Simulation summary

| Compound | Space group | System | Method | Result |
|---|---|---|---|---|
| SrSn3S4 | Pm, monoclinic | Li_{Sr} center, in the growth regime where the defect forms most readily | r2SCAN+rVV10 with HSE06 band edges | formation energy (charge 0, Fermi level at VBM) 0.50 eV; formation energy (charge -1, Fermi level at VBM) 0.50 eV |
| HfZrNbTe6 | P3m1, trigonal | +1.6% biaxial strain parallel to (0001), zero out-of-plane strain | r2SCAN+rVV10 | lowest zone-center optical phonon frequency (negative if imaginary) 18.33 cm⁻¹ |